SrNp2F11 [Ibam, #72] | r²SCAN+U | computed band gap in the semiconducting spin channel 4.81 eV
La2CuRhO6 [P21/m, #11] | r²SCAN+U | computed band gap in the semiconducting spin channel 1.31 eV
Eu2FeN3 [P-1, #2] | r2SCAN meta-GGA | computed band gap in the semiconducting spin channel 0.93 eV
EuMgSi [Pnma, #62] | r2SCAN meta-GGA | computed band gap in the semiconducting spin channel 0.31 eV
NiCr5S8 [P2/m] | r2SCAN meta-GGA | computed band gap in the semiconducting spin channel 1.21 eV
CaGaTeO6 [P-31c, #163] | r2SCAN meta-GGA | computed band gap in the semiconducting spin channel 4.41 eV
Rb2RhBr2Cl4 [I4/mmm, #139] | r²SCAN+rVV10 | computed band gap in the semiconducting spin channel 1.68 eV
Ba5Pd2AlO11 [Pnma] | r2SCAN meta-GGA | computed band gap in the semiconducting spin channel 2.16 eV
CoMnSe2 [P-4m2, #115] | r²SCAN+rVV10 | computed band gap in the semiconducting spin channel 1.73 eV